Simulation summary

compound & symmetry & functional & result \\
\hline
CdBeTe$_2$ & I-42d & HSE06+D3 & cell volume per atom 27 Å^3/atom \\
Zr6P2O & C2/m & r²SCAN & average QTAIM atomic volume of Zr 17.5 Å^3; average QTAIM atomic volume of P 22.1 Å^3; average QTAIM atomic volume of O 10.8 Å^3 \\